compound	symmetry	method	result
V4Mo3Al intermetallic	P4/mmm	r2SCAN	electric field gradient Vzz at V 2.03 ×10²¹ V/m²; V-site field-gradient asymmetry parameter 0.93; magnitude of CQ(V) 2.55 MHz; highest pure quadrupole resonance frequency of vanadium 0.496 MHz; electric field gradient Vzz at Al -0.16 ×10²¹ V/m²; Al-site field-gradient asymmetry parameter 0.00
CsTl2F3	Pmc21	r2SCAN+rVV10	electric field gradient Vzz at Cs -5.53 ×10²¹ V/m²; Cs-site field-gradient asymmetry parameter 0.86; magnitude of CQ(Cs) 0.459 MHz; highest pure quadrupole resonance frequency of cesium 0.090 MHz
RbMoO2F3	Imma	r2SCAN	electric field gradient Vzz at Rb 4.27 ×10²¹ V/m²; Rb-site field-gradient asymmetry parameter 0.51; magnitude of CQ(Rb) 13.8 MHz; highest pure quadrupole resonance frequency of rubidium 7.17 MHz; electric field gradient Vzz at Mo -6.61 ×10²¹ V/m²; Mo-site field-gradient asymmetry parameter 0.30
V2Cr2Mn intermetallic	Cmcm	r2SCAN	electric field gradient Vzz at Mn 1.99 ×10²¹ V/m²; Mn-site field-gradient asymmetry parameter 0.51; magnitude of CQ(Mn) 15.9 MHz; highest pure quadrupole resonance frequency of manganese 4.56 MHz
Y3Ag3Zn2 intermetallic	P-62m	r2SCAN	electric field gradient Vzz at Y 5.12 ×10²¹ V/m²; Y-site field-gradient asymmetry parameter 0.21; electric field gradient Vzz at Ag 14.9 ×10²¹ V/m²; Ag-site field-gradient asymmetry parameter 0.01; electric field gradient Vzz at Zn 1.02 ×10²¹ V/m²; Zn-site field-gradient asymmetry parameter 0.00
Sc5MgZn6 intermetallic	Immm	r2SCAN	electric field gradient Vzz at Mg -0.43 ×10²¹ V/m²; Mg-site field-gradient asymmetry parameter 0.16; magnitude of CQ(Mg) 2.07 MHz; highest pure quadrupole resonance frequency of magnesium 0.619 MHz
V2Pd2C	R-3m	r2SCAN	electric field gradient Vzz at V 0.62 ×10²¹ V/m²; V-site field-gradient asymmetry parameter 0.00; magnitude of CQ(V) 0.776 MHz; highest pure quadrupole resonance frequency of vanadium 0.166 MHz; electric field gradient Vzz at Pd 9.49 ×10²¹ V/m²; Pd-site field-gradient asymmetry parameter 0.00
MgZrInAl	Pmmm	r2SCAN	electric field gradient Vzz at Mg 1.46 ×10²¹ V/m²; Mg-site field-gradient asymmetry parameter 0.21; magnitude of CQ(Mg) 7.00 MHz; highest pure quadrupole resonance frequency of magnesium 2.08 MHz; electric field gradient Vzz at Zr 1.08 ×10²¹ V/m²; Zr-site field-gradient asymmetry parameter 0.97